First-principles data

At the MACE-MPA-0 (machine-learned potential) level, BPRu2Y [Cmcm, no. 63] shows a conventional cell volume (20 atoms) of 302.3 Å³.